InAlGa3PAs4 (space group No. 8) by HSE06 -> highest zone-centre vibration of the computed cell 410.0 cm⁻¹, energy of mixing from InAl4PAs4 and InGa4PAs4 in the Cm structure -2.261 meV/atom
LaAuS2 (space group No. 57) by r2SCAN -> shear modulus 26.4 GPa, Young's modulus 68.1 GPa, Poisson ratio 0.29, density 7.20 g/cm³, hydrostatic bulk modulus 49.7 GPa, universal anisotropy index 0.56
Ga2SiTe (space group No. 122) by phonons at Γ and the response to a field (r²SCAN) -> static permittivity, as AMSET was given it 14.7, polar phonon's effective energy 23 meV
La3NiWO6S3 (space group No. 176) by r2SCAN -> mean Bader basin volume (La) 18.0 Å³, mean Bader basin volume (Ni) 9.1 Å³, mean Bader basin volume (W) 9.2 Å³, mean Bader basin volume (O) 12.4 Å³, mean Bader basin volume (S) 21.8 Å³
NbSiTe (space group No. 129) by r²SCAN+D4 -> net moment 0.00 μB/atom
NbVFe2 (space group No. 123) by r2SCAN -> mean Bader basin volume (Nb) 15.0 Å³, mean Bader basin volume (V) 10.7 Å³, mean Bader basin volume (Fe) 14.5 Å³
AcScGa2O6 (space group No. 148) by r2SCAN -> field gradient Vzz (Sc) 2.69 ×10²¹ V/m², field gradient's asymmetry (Sc) 0.00, quadrupole coupling size (Sc) 14.3 MHz, highest NQR line (Sc) 3.07 MHz, field gradient Vzz (Ga) 4.81 ×10²¹ V/m², field gradient's asymmetry (Ga) 0.00
scandium sesquitelluride (Sc2Te3) (space group No. 12), (010) surface, thickness t = 18.2 Å by LDA -> calculated smallest direct gap 0.278 eV
C24H16Cu2FeI4N8 (space group P-1) by r²SCAN+rVV10 -> bulk over shear modulus 2.62, longitudinal sound speed 3.37 km/s, transverse sound speed 1.69 km/s, mean sound speed 1.90 km/s, Debye temperature 245 K, minimum lattice thermal conductivity 0.71 W/(m K)
LiTlCrO4 (space group P63) by r²SCAN shifted to the HSE06 gap -> refractive index at 589 nm (across c) 2.15, refractive index at 589 nm (along c) 2.17
KPF6 (space group R-3) by PBEsol -> energy of formation -2.85 eV/atom; vs experimental value: KPF6 (phase not stated): formation enthalpy -2350.6 kJ/mol
Ta2AlC/Ge (110) stack by r²SCAN with HSE06 band edges (remark: this method failed its lab check) -> electron barrier 0.29 eV, hole barrier 0.36 eV
Sr3Ti2NbO9 (space group No. 164) by r²SCAN+U -> states at the Fermi level 0.21 per eV per atom
Cs2NbI4Cl2 (space group No. 139) by r²SCAN+rVV10 -> mean Bader charge (Cs) 0.83 e, mean Bader charge (Nb) 1.88 e, mean Bader charge (I) -0.57 e, mean Bader charge (Cl) -0.62 e
chalcopyrite BeGeAs2, As_Ge by r²SCAN with HSE06 band edges -> emission width at 300 K (hole capture at charge 0) 0.20 eV
La2Cu15Al2 (space group No. 166) by PBEsol -> logarithmic mean energy of the phonons that couple 12.2 meV, London penetration depth without defects 68 nm, coherence length without defects 384 nm, product of λ and the phonons' mean square energy 127 meV²
orthorhombic Fe3Al2Si4 (010)/rhombohedral InBO3 (10-14) by r²SCAN+rVV10 -> shortest distance across 1.80 Å, interface dipole -0.98 eV
BaAuP (space group P-6m2) by r2SCAN -> energy of formation -1.04 eV/atom
MgMnInO4 (space group P4122) by r²SCAN+U -> distance to the next valence band of its spin 0.00 eV
LiPuO2 (space group No. 14) by r²SCAN+U -> electrons per atom (filled shells, Pu 6d) 1.3, band centre from the valence band top (filled shells, Pu 6d) -4.48 eV, electrons per atom (filled shells, Pu 5f) 5.2, band centre from the valence band top (filled shells, Pu 5f) -0.62 eV, electrons per atom (filled shells, O 2p) 4.9, band centre from the valence band top (filled shells, O 2p) -4.01 eV
MgHf2Zn3 (space group No. 123) by r2SCAN -> calculated band gap with spin-orbit coupling 0.00 eV
PaRu2In (space group No. 225), (001) plane strained biaxially by +0.8% by PBEsol -> density 12.60 g/cm³, mean distance to the nearest neighbour 2.863 Å, shortest distance from Pa to its first shell of neighbours 2.863 Å, longest distance from Pa to its first shell of neighbours 2.863 Å, strain normal to the (001) plane -1.124 %
Sc5NiPd4 (space group No. 123) by r2SCAN -> bulk modulus 120 GPa
Ca2AlV2O9 (space group No. 11) by r²SCAN+U (remark: the magnetic order is undecided) -> net moment 0.00 μB/atom